{"compound": "monoclinic ordered In0.5Al0.5I2", "space_group": "P2_1/m", "method": "r2SCAN+rVV10", "heat of formation [eV per atom]": -0.70}
{"compound": "tetragonal PtNi2Co3", "space_group": "P4/mmm", "method": "DFT (PBEsol)", "heat of formation [eV per atom]": 0.03}